In experiments on unstrained V2AlC (MAX phase, P63/mmc), the Sommerfeld coefficient is 9.08 mJ/(mol K²) (low-temperature heat capacity). PBEsol+DMFT gives V2AlC MAX phase (P63/mmc) (-0.5% biaxial strain in the (11-20) plane) an electronic specific heat coefficient C$_{el}$/T of 7.028 mJ/(mol K²). PBEsol+DMFT predicts that Fe$_{6}$BN$_{2}$ (P-31m) (at p = 15 GPa) has an electronic specific heat coefficient C$_{el}$/T of 79.722 mJ/(mol K²). PBEsol+DMFT predicts that Co2PdAl3 (P4/mmm) has an electronic specific heat coefficient C$_{el}$/T of 5.412 mJ/(mol K²). PBEsol+DMFT predicts that Co$_{3}$PtN (Pm-3m) (-2% isotropic strain within the (001) plane) has an electronic specific heat coefficient C$_{el}$/T of 85.70 mJ/(mol K²). PBEsol+DMFT predicts that D022 niobium trialuminide (NbAl3) has an electronic specific heat coefficient C$_{el}$/T of 1.720 mJ/(mol K²). PBEsol+DMFT predicts that HfNb$_{3}$Mo$_{3}$Al (R3) has an electronic specific heat coefficient C$_{el}$/T of 10.200 mJ/(mol K²). PBEsol+DMFT predicts that a slab cut parallel to the (11-20) plane of RuB (ruthenium monoboride) (~7 Å thick, outermost Ru replaced by Fe) has an electronic specific heat coefficient C$_{el}$/T of 19.370 mJ/(mol K²). PBEsol+DMFT gives Pd$_{6}$Se (R-3m) an electronic specific heat coefficient C$_{el}$/T of 17.584 mJ/(mol K²). PBEsol+DMFT predicts that VWNbS$_{6}$ (Cm) has an electronic specific heat coefficient C$_{el}$/T of 10.485 mJ/(mol K²). PBEsol+DMFT gives LaPdGeN (P4/nmm) an electronic specific heat coefficient C$_{el}$/T of 3.932 mJ/(mol K²). PBEsol+DMFT gives ZrTi$_{4}$Co(110) (P4/mmm) (6.3 Å thick layer) an electronic specific heat coefficient C$_{el}$/T of 28.644 mJ/(mol K²). PBEsol+DMFT gives Ti$_{4}$MoBi(110) (C2/m) (12.9 Å thick layer) an electronic specific heat coefficient C$_{el}$/T of 16.176 mJ/(mol K²).